DFT results

With r2SCAN meta-GGA, we obtain for ZrCeSrBaO6 [P-1] an energy distance from the lowest conduction band to the next of 0.00 eV, a hole effective mass mp* of 3.5 m₀, a density of states effective mass of holes of 9.4 m₀, a Nv at 300 K of 7.3e+20 cm⁻³ and an energy separation between the two highest valence bands of 0.00 eV.